Simulation summary

* GaAl3S4F4 (P3m1): GAM computed smallest direct gap 4.259 eV
* PbMg5SSe5 (R3), lattice parameters set to Mg5HgSSe5 values: B3LYP computed smallest direct gap 3.403 eV